CuAlOSe in P4/nmm, holes in the valence band by r2SCAN + SOC (remark: The undoped crystal's own electrons and holes change the coefficient by 10 μV/K or more up to 10²¹ per cm³ at 300 K, up to 10²¹ at 600 K and up to 10²¹ at 900 K, and the second set's often at heavier doping and lower temperature too. Those values hang on the overlap, and on giving electrons and holes the same relaxation time. r2SCAN can close a real gap. HSE06 gives these bands no gap) => S (600 K, doping 1e+18 cm⁻³) 49 μV/K, S (600 K, doping 1e+19 cm⁻³) 50 μV/K, S (600 K, doping 1e+20 cm⁻³) 51 μV/K, S (600 K, doping 1e+21 cm⁻³) 55 μV/K
thallium vanadium selenide Tl<sub>3</sub>VSe<sub>4</sub> in I-43m, holes in the valence band by HSE06 + SOC => S (600 K, doping 1e+18 cm⁻³) 780 μV/K, S (600 K, doping 1e+19 cm⁻³) 582 μV/K, S (600 K, doping 1e+20 cm⁻³) 384 μV/K, S (600 K, doping 1e+21 cm⁻³) 186 μV/K
HoBi<sub>2</sub>O<sub>4</sub>Cl in P4/mmm, holes in the valence band by hybrid DFT (HSE06) => S (600 K, doping 1e+18 cm⁻³) 665 μV/K, S (600 K, doping 1e+19 cm⁻³) 467 μV/K, S (600 K, doping 1e+20 cm⁻³) 275 μV/K, S (600 K, doping 1e+21 cm⁻³) 123 μV/K
copper zinc tin sulfide Cu<sub>2</sub>ZnSnS<sub>4</sub> in P-42c, holes in the valence band by r2SCAN + SOC (remark: The undoped crystal's own electrons and holes change the coefficient by 10 μV/K or more up to 10¹⁸ per cm³ at 600 K and up to 10¹⁹ at 900 K, and the second set's often at heavier doping and lower temperature too. Those values, of which some even have their sign reversed, hang on the gap, and on giving electrons and holes the same relaxation time. r2SCAN usually makes a gap too narrow. HSE06 gives these bands a gap of 1.28 eV) => S (600 K, doping 1e+18 cm⁻³) 282 μV/K, S (600 K, doping 1e+19 cm⁻³) 481 μV/K, S (600 K, doping 1e+20 cm⁻³) 296 μV/K, S (600 K, doping 1e+21 cm⁻³) 125 μV/K
AgIn2SbTe2 in Cmc21, holes by HSE06 + SOC => S (600 K, doping 1e+18 cm⁻³) 233 μV/K, S (600 K, doping 1e+19 cm⁻³) 334 μV/K, S (600 K, doping 1e+20 cm⁻³) 168 μV/K, S (600 K, doping 1e+21 cm⁻³) 47 μV/K
Na2TiGeO5 in P4/nmm, electrons by r2SCAN + SOC => S (600 K, doping 1e+18 cm⁻³) -808 μV/K, S (600 K, doping 1e+19 cm⁻³) -609 μV/K, S (600 K, doping 1e+20 cm⁻³) -411 μV/K, S (600 K, doping 1e+21 cm⁻³) -214 μV/K
hafnium nickel silicide HfNiSi in Pnma, holes in the valence band by r2SCAN + SOC (remark: The undoped crystal's own electrons and holes change the coefficient by 10 μV/K or more up to 10²⁰ per cm³ at 300 K, up to 10²¹ at 600 K and up to 10²¹ at 900 K, and the second set's often at heavier doping and lower temperature too. Those values, of which some even have their sign reversed, hang on the overlap, and on giving electrons and holes the same relaxation time. HSE06 gives these bands no gap) => S (600 K, doping 1e+18 cm⁻³) -48 μV/K, S (600 K, doping 1e+19 cm⁻³) -47 μV/K, S (600 K, doping 1e+20 cm⁻³) -37 μV/K, S (600 K, doping 1e+21 cm⁻³) 36 μV/K
RuAsP in Pmn2<sub>1</sub>, holes in the valence band by r2SCAN + SOC (remark: The undoped crystal's own electrons and holes change the coefficient by 10 μV/K or more up to 10¹⁸ per cm³ at 600 K and up to 10¹⁹ at 900 K, and the second set's often at heavier doping and lower temperature too. Those values hang on the gap, and on giving electrons and holes the same relaxation time. r2SCAN usually makes a gap too narrow. HSE06 gives these bands a gap of 0.98 eV) => S (600 K, doping 1e+18 cm⁻³) 546 μV/K, S (600 K, doping 1e+19 cm⁻³) 478 μV/K, S (600 K, doping 1e+20 cm⁻³) 296 μV/K, S (600 K, doping 1e+21 cm⁻³) 156 μV/K